Computed values

According to r2SCAN, rhombohedral SrMg(SO$_{4}$)$_{2}$ (R$\bar{3}$) has an isochoric heat capacity C$_{V}$ at T = 50 K of 36 J/(mol K), an isochoric heat capacity C$_{V}$ at T = 100 K of 90 J/(mol K), an isochoric heat capacity C$_{V}$ at T = 200 K of 155 J/(mol K), an isochoric heat capacity C$_{V}$ at T = 298 K of 194 J/(mol K), an isochoric heat capacity C$_{V}$ at T = 600 K of 256 J/(mol K) and an isochoric heat capacity C$_{V}$ at T = 1000 K of 281 J/(mol K).
At the r²SCAN+U level, cubic Bi$_{12}$VO$_{20}$ (I23) shows an isochoric heat capacity C$_{V}$ at T = 50 K of 224 J/(mol K), an isochoric heat capacity C$_{V}$ at T = 100 K of 396 J/(mol K), an isochoric heat capacity C$_{V}$ at T = 200 K of 597 J/(mol K), an isochoric heat capacity C$_{V}$ at T = 298 K of 693 J/(mol K), an isochoric heat capacity C$_{V}$ at T = 600 K of 785 J/(mol K) and an isochoric heat capacity C$_{V}$ at T = 1000 K of 808 J/(mol K).